Formula, Symmetry, Functional, Result
BPS4, I-4, PBE, unit cell volume 235.2 Å³; number of atoms in the cell 12; volume per atom 19.60 Å³
Au3SrGe, "P4/nmm, No. 129", r2SCAN, unit cell volume (Z = 2) 221.4 Å³
Y2InGa2, P4/mbm, r2SCAN, unit cell volume 228.8 Å³; number of atoms in the cell 10
BeZnPb2Sb2As2, P1, r2SCAN, unit cell volume 223.2 Å³; number of formula units Z 1
AlGaSe3, "Cm, No. 8", LDA, unit cell volume 437.4 Å³; number of formula units Z 4
ZrFeF6, "P-1, No. 2", r²SCAN+U, unit cell volume 124.2 Å³; number of formula units Z 1
CuFrF4, "P4/mbm, No. 127", r2SCAN, unit cell volume 208.3 Å³; number of atoms in the cell 12
Al3InAs2P2, "P3m1, No. 156", OFR2, unit cell volume 182.0 Å³; number of atoms in the cell 8
WO3, "P2_1/c, No. 14", HISS, unit cell volume (Z = 4) 216.6 Å³; volume per atom 13.54 Å³
AlAgSr2, "Amm2, No. 38", r2SCAN, unit cell volume (8 atoms) 263.7 Å³
NbLaO4, "P2/c, No. 13", HSE06, unit cell volume (12 atoms) 164.3 Å³; volume per atom 13.69 Å³
Cu6Pd2AuPt3, "I4mm, No. 107", r2SCAN, unit cell volume 326.1 Å³; number of atoms in the cell 24